Simulation summary

Q: What does r²SCAN give for Cu2ZrP2 (P-3m1)?
A: The electron–phonon coupling constant λ is 0.13, the percentage of the electron-phonon coupling constant λ from the three lowest branches is 19 %, the superconducting Tc is 0.00 K, the superconducting critical temperature Tc (anisotropic calculation) is 0.00 K, the electronic specific heat coefficient γ including electron-phonon enhancement is 1.5 mJ/(K² mol of formula units) and the total DOS at the Fermi level (both spins) is 0.11 per eV per atom.

Q: What does r²SCAN give for Mg3RhAu2In3 (P-62m)?
A: The electron–phonon coupling constant λ is 0.32, the percentage of the electron-phonon coupling constant λ from the three lowest branches is 38 %, the superconducting Tc is 0.00 K, the superconducting critical temperature Tc (anisotropic calculation) is 0.00 K, the electronic specific heat coefficient γ including electron-phonon enhancement is 7.4 mJ/(K² mol of formula units) and the total DOS at the Fermi level (both spins) is 0.26 per eV per atom.

In experiments on Th2Pd (I4/mcm), the superconducting temperature is 0.85 K (C16).
Q: What does r²SCAN give for Th2Pd (I4/mcm)?
A: The electron–phonon coupling constant λ is 0.65, the percentage of the electron-phonon coupling constant λ from the three lowest branches is 29 %, the superconducting Tc is 1.8 K, the superconducting critical temperature Tc (anisotropic calculation) is 1.9 K, the critical temperature Tc estimated with McMillan's equation is 2.0 K and the Allen–Dynes Tc is 2.1 K.

Q: What does r²SCAN give for SnNiNd (Pnma)?
A: The electron–phonon coupling constant λ is 0.53, the percentage of the electron-phonon coupling constant λ from the three lowest branches is 18 %, the superconducting transition temperature neglecting 4f magnetic moments is 1.1 K, the anisotropic superconducting Tc neglecting 4f magnetic moments is 1.2 K, the critical temperature Tc from McMillan's formula with 4f magnetism ignored is 1.3 K and the critical temperature Tc from the Allen–Dynes formula with the 4f electrons treated as nonmagnetic is 1.3 K.

Task: estimate the r²SCAN result for Ag2PdLa (Cmcm).
Answer: electron–phonon coupling constant λ 0.29, percentage of the electron-phonon coupling constant λ from the three lowest branches 32 %, superconducting Tc 0.00 K, superconducting critical temperature Tc (anisotropic calculation) 0.00 K, electronic specific heat coefficient γ including electron-phonon enhancement 4.7 mJ/(K² mol of formula units) and total DOS at the Fermi level (both spins) 0.39 per eV per atom

Q: What does GGA-PBEsol give for FeSb2O6 (P42/mnm)?
A: The λep (minority spin) is 0.33 and the spin-resolved λtr for the minority channel is 0.45.

Task: estimate the PBEsol + SOC result for hafnium silicon selenide (HfSiSe) (P4/nmm).
Answer: electron–phonon coupling constant λ 0.14, percentage of the electron-phonon coupling constant λ from the three lowest branches 21 %, superconducting Tc 0.00 K, superconducting critical temperature Tc (anisotropic calculation) 0.00 K, electronic specific heat coefficient γ including electron-phonon enhancement 1.1 mJ/(K² mol of formula units) and total DOS at the Fermi level (both spins) 0.14 per eV per atom

Q: What does r²SCAN give for Zr5C3As2 (R-3m)?
A: The electron–phonon coupling constant λ is 0.52, the percentage of the electron-phonon coupling constant λ from the three lowest branches is 10 %, the superconducting Tc is 2.5 K, the superconducting critical temperature Tc (anisotropic calculation) is 2.8 K, the critical temperature Tc estimated with McMillan's equation is 2.9 K and the Allen–Dynes Tc is 2.9 K.

Q: What does r²SCAN give for BaRuIrGe2 (I-4m2)?
A: The electron–phonon coupling constant λ is 0.26, the percentage of the electron-phonon coupling constant λ from the three lowest branches is 42 %, the superconducting Tc is 0.00 K, the superconducting critical temperature Tc (anisotropic calculation) is 0.00 K, the electronic specific heat coefficient γ including electron-phonon enhancement is 5.4 mJ/(K² mol of formula units) and the total DOS at the Fermi level (both spins) is 0.36 per eV per atom.

Q: What does PBEsol + SOC give for SrZnSn (P63/mmc)?
A: The electron–phonon coupling constant λ is 0.21, the percentage of the electron-phonon coupling constant λ from the three lowest branches is 33 %, the superconducting Tc is 0.00 K, the superconducting critical temperature Tc (anisotropic calculation) is 0.00 K, the electronic specific heat coefficient γ including electron-phonon enhancement is 1.7 mJ/(K² mol of formula units) and the total DOS at the Fermi level (both spins) is 0.20 per eV per atom.

Task: estimate the r²SCAN result for SnZn2Hf (P4/mmm).
Answer: electron–phonon coupling constant λ 0.34, percentage of the electron-phonon coupling constant λ from the three lowest branches 40 %, superconducting Tc 0.00 K, superconducting critical temperature Tc (anisotropic calculation) 0.00 K, electronic specific heat coefficient γ including electron-phonon enhancement 3.8 mJ/(K² mol of formula units) and total DOS at the Fermi level (both spins) 0.30 per eV per atom

Task: estimate the r²SCAN result for SnNi2Mg (Fm-3m).
Answer: electron–phonon coupling constant λ 0.33, percentage of the electron-phonon coupling constant λ from the three lowest branches 54 %, superconducting Tc 0.00 K, superconducting critical temperature Tc (anisotropic calculation) 0.14 K, electronic specific heat coefficient γ including electron-phonon enhancement 5.9 mJ/(K² mol of formula units) and total DOS at the Fermi level (both spins) 0.47 per eV per atom